r2SCAN+rVV10 predicts that InSI (space group Pmmn, no. 59) has an exfoliation energy of 13.2 meV/Å^2.
PBE+rVV10L gives MoTaW2 (space group P4/mmm, no. 123) (using the TiTaW2 cell parameters) an electronic density of states near the Fermi level (within about 0.2 eV) of 0.383 states/eV per atom and an average electron speed at the Fermi level of 7.619 10⁵ m/s.
In the lab, Cu2GeSe3 (monoclinic) shows a density of 5.622 g/cm³ (calculated from lattice parameters, X-ray). PBE predicts that Cu2GeSe3 (space group Cc, no. 9) has a crystal density of 5.41 g/cm3, an energy above the convex hull of competing phases of 10 meV atom⁻¹, an energy of cohesion of 3.35 eV/atom and a DOS at EF of 0.06 per eV per atom.
G0W0 from HSE06 predicts that NaLaMgSb2 (space group P2_1/m, no. 11) (start: HSE06) has a minimum direct energy gap Eg from HSE06-based G₀W₀ of 1.35 eV and a G0W0 offset of the lowest direct gap above the band gap (HSE06 starting point) of 0.00 eV.